Computed values

We ran r²SCAN on K2CaSnO4 in P2/m and found that its volume of the conventional unit cell (8 atoms) is 119.1 Å³.